HSE06 run on RhGeTe3 [R-3], I on Te's site finished: transition level above valence band (+1/0) = 0.58 eV, transition level below conduction band (+1/0) = 0.01 eV